DFT results

crystal & space group & theory & remark & effective mass of electrons [m₀] \\
\hline
orthorhombic ScBaLiTe₃ & Cmcm, #63 & r²SCAN+rVV10 & - & 0.53 \\
tetragonal Pt₄TiHf₂Sb₄ & I-42m, #121 & r2SCAN & - & 0.41 \\
SnCsIBr₂ perovskite & P4/mmm, #123 & r²SCAN+rVV10 & - & 0.11 \\
Ca5PaN5 & C2/m & r2SCAN & - & 0.49 \\
cubic GdNaK₂F₆ & Fm-3m, #225 & r2SCAN & - & 3.30 \\
tetragonal GaInNa₂S₄ & I-4, #82 & PBEsol & - & 0.27 \\
rhombohedral Ba₂SrP₂O₈ & R-3m, #166 & r2SCAN & - & 1.20 \\
monoclinic Mg₂Ca₂Sr₂Sb₃As & Cm, #8 & r2SCAN & - & 0.31 \\
cubic Cs₃AsO₃ & P2₁3, #198 & r²SCAN+rVV10 & - & 1.10 \\
rhombohedral WMg₃O₆ & R-3, #148 & r2SCAN & - & 4.20 \\
triclinic Ti₄Fe₆O₁₅ & P-1, #2 & r²SCAN+U & - & 14.00 \\
orthorhombic C₇H₁₀ClN & Pca2₁, #29 & r²SCAN+rVV10 & - & 2.60 \\
rhombohedral ScH₆P₃O₁₂ & R3c, #161 & r2SCAN & - & 6.60 \\
rhombohedral V₃HfS₆ & R-3, #148 & r2SCAN & doubtful & 1.66 \\
trigonal Pt₂Sn₃S₁₀ & P-3m1, #164 & BEEF-vdW & - & 0.73 \\
Ba2Sb2S5 & Ima2 & r²SCAN+rVV10 & - & 0.43 \\